Simulation summary

| Formula | Symmetry | Case | Method | Result |
|---|---|---|---|---|
| MgGa2Te4 | R-3m, rhombohedral | - | r2SCAN+rVV10 | S_vib at 50 K 51.8 J/(mol K); S_vib at 100 K 122.5 J/(mol K); S_vib at 200 K 223.3 J/(mol K); S_vib at 298 K 288.4 J/(mol K); S_vib at 600 K 407.4 J/(mol K); S_vib at 1000 K 496.3 J/(mol K) |
| Ba2Sn8Sb | P-1, triclinic | - | r2SCAN | E_above_hull 123 meV/atom; cohesive energy 3.27 eV/atom; total DOS at the Fermi energy 0.42 per eV per atom; γ_bare 11.0 mJ/(mol K²); mass density 6.55 g cm⁻³; DFT+SOC formation energy -0.294 eV/atom |
| TlNi(SO4)2 | C2/m, monoclinic | - | r2SCAN+U | E_above_hull 86 meV/atom; total DOS at the Fermi energy 0.08 per eV per atom; γ_bare 2.3 mJ/(mol K²); mass density 4.45 g cm⁻³; DFT+SOC formation energy -1.365 eV/atom |
| InAlO2 | R-3m | - | r2SCAN | E_above_hull 66 meV/atom; cohesive energy 5.31 eV/atom; total DOS at the Fermi energy 0.001 per eV per atom; γ_bare 0.012 mJ/(mol K²); mass density 6.16 g cm⁻³ |
| MnIr2Al3 | P4/mmm, tetragonal | -3.6% biaxial strain parallel to (110) | PBEsol+DMFT | Sommerfeld coefficient γ 30.960 mJ/(mol K²) |
| MoSi2-type FeAl2 | - | - | r2SCAN | S(298.15 K) 57.48 J/(mol K) |
| CaIrGaSn | Cmc2_1, orthorhombic | - | r2SCAN | E_above_hull 13 meV/atom; cohesive energy 4.48 eV/atom; total DOS at the Fermi energy 0.41 per eV per atom; γ_bare 3.88 mJ/(mol K²); mass density 8.46 g cm⁻³; DFT+SOC formation energy -0.639 eV/atom |
| Ru7Si8 | R3, rhombohedral | - | r2SCAN, harmonic | r2SCAN first phonon gap ω_top/ω_bottom (no gap = 1) 1.11; zero-point energy (r2SCAN) 48.7 meV/atom; vibrational entropy S_vib at 298 K (r2SCAN) 344 J/(mol K) |
| CaAg2Ga3 | C2/m | - | r2SCAN | E_above_hull 115 meV/atom; cohesive energy 2.95 eV/atom; total DOS at the Fermi energy 0.33 per eV per atom; γ_bare 4.74 mJ/(mol K²); mass density 6.63 g cm⁻³ |
| Ca3MgZn4 | P4/mmm, tetragonal | - | r2SCAN | E_above_hull 81 meV/atom; cohesive energy 1.92 eV/atom; total DOS at the Fermi energy 0.52 per eV per atom; γ_bare 9.76 mJ/(mol K²); mass density 3.73 g cm⁻³ |
| Y2Tc3Os | P6_3/mmc, hexagonal | temperature: 300 | self-consistent phonons (a learned potential corrected by r2SCAN, on DFT's structure as the potential relaxed it when warm) | vibrational entropy at 300 K from SCPH with an r2SCAN-corrected machine-learning potential 217.8 J/(mol K); anharmonicity measure σ^A at 300 K without zero-point motion (SCPH, r2SCAN-corrected potential) 0.27 |
| NbAuAl | Cmcm, orthorhombic | - | PBEsol+DMFT | Sommerfeld coefficient γ 6.870 mJ/(mol K²) |
| MgZrPd2 | Fm-3m | (110) surface, 4.6 Å film | PBEsol+DMFT | Sommerfeld coefficient γ 6.028 mJ/(mol K²) |
| Ba2RhPt3Bi4 | P-4m2 | - | r2SCAN+rVV10 | E_above_hull 22 meV/atom; cohesive energy 4.51 eV/atom; total DOS at the Fermi energy 0.60 per eV per atom; γ_bare 14.3 mJ/(mol K²); mass density 11.59 g cm⁻³; DFT+SOC formation energy -0.555 eV/atom |
| warwickite-type MgGaO(BO3) | - | - | r2SCAN | S_vib at 50 K 2.8 J/(mol K); S_vib at 100 K 16.1 J/(mol K); S_vib at 200 K 56.0 J/(mol K); S_vib at 298 K 95.9 J/(mol K); S_vib at 600 K 189.0 J/(mol K); S_vib at 1000 K 270.2 J/(mol K) |
| CaHgF4 | P4/mmm, tetragonal | - | PBEsol | direction-averaged CLTE at 300 K 20.49 ppm/K; Grüneisen parameter at 300 K 2.113; Cp (300 K) 140.88 J/(mol K); S(298.15 K) 172.02 J/(mol K) |